First-principles data

According to PBEsol+D3(BJ), zinc-blende GaP (space group F-43m) has a unit cell volume (8 atoms) of 156.8 Å³.